Simulation summary

compound	space group	functional	magnetic moment [μB per formula unit]
LiNi2O4	P4122	r²SCAN+U	1.00
CaIrSi	Pnma	PBEsol	0.00